Computed values

monoclinic PtSnS2Se [#12] | DD-RSH-CAM | calculated bandgap energy 1.9 eV